First-principles data

Compound & Symmetry & Case & Theory & Remark & Emission linewidth at 300 K for hole capture by the 0 charge state [eV] \\
\hline
Pd(IO3)2 & Pbca & Nd on Pd's site & r2SCAN+rVV10 with HSE06 band edges & further charges may be stable & 0.49 \\